Simulation summary

Compound	Symmetry	System	Functional	Result
Pm-3m MgAg(111) on Fd-3m LaRu2(111)	-	-	r2SCAN+rVV10	work of separation 2.22 J/m²; shortest distance across 2.61 Å; contact potential 0.649 eV
cobaltoblödite (Na2Co(SO4)2·4H2O)	-	-	r2SCAN+U	electron density of states mass 18 m_e; effective density of conduction states at 300 K 1.9e+21 per cm³; distance to the next conduction band of its spin 0.00 eV; distance to the conduction bottom of the other spin 1.26 eV; hole density of states mass 12 m_e; effective density of valence states at 300 K 1e+21 per cm³
Hf3SiO8	I-42m	electrons	r2SCAN + SOC	highest power factor over relaxation time (300 K) 20 ×10¹⁰ W/(m K² s); highest power factor over relaxation time (600 K) 34 ×10¹⁰ W/(m K² s); highest power factor over relaxation time (900 K) 36 ×10¹⁰ W/(m K² s)
ordered Zr0.25Ti0.75N	Pm-3m	-	DFT (r2SCAN)	states at the Fermi level per eV per atom of its element (Zr 4d) 0.31; states at the Fermi level per eV per atom of its element (Ti 3d) 0.83; states at the Fermi level per eV per atom of its element (N 2p) 0.11